Formula & Space group & Functional & Result \\
\hline
Mo2PtCu & Pmm2 & EAM (force field) & cell volume V 60.51 Å³; number of formula units Z 1 \\
zinc-blende cadmium(II) telluride & - & DFT-PBEsol & cell volume 274.8 Å³; number of atoms in the cell 8 \\
ZrSSe & P-3m1 & rev-vdW-DF2 & conventional cell volume 144.0 Å³; number of formula units Z 2 \\
MgPdCu & P4mm & DFT-r2SCAN & volume of the unit cell 1115 Å³; number of formula units Z 26 \\
CdYAsSe & R3m & DFT-PBEsol & cell volume V (hexagonal axes) 367.2 Å³; number of formula units Z 3 \\
CsRbAu2 & I41/amd & DFT-PBE & conventional cell volume 773.1 Å³; number of atoms in the cell 16 \\
CaZn2CoTe4 & P3m1 & DFT-r2SCAN & volume of the conventional unit cell (Z = 10) 2173 Å³; volume per atom 27.16 Å³ \\
KScO2 & R-3m & DFT-PBE & unit cell volume (hexagonal axes) 167.6 Å³; number of formula units Z 3 \\
GaTi2SiN5 & P-3m1 & DFT-r2SCAN & volume of the unit cell (72 atoms) 918.0 Å³; volume per atom 12.75 Å³ \\
Ag3VSe4 & I-43m & PET-MAD-S 1.6 (machine-learned potential) & cell volume 341.6 Å³; number of formula units Z 2 \\
Mg2Cd5Te7 & Imm2 & vdW-DF2 & unit cell volume (Z = 2) 1057 Å³; volume per atom 37.75 Å³ \\
Sc3Hg4C & R-3m & DFT-r2SCAN & cell volume (hexagonal axes, Z = 3) 489.4 Å³; volume per atom 20.39 Å³ \\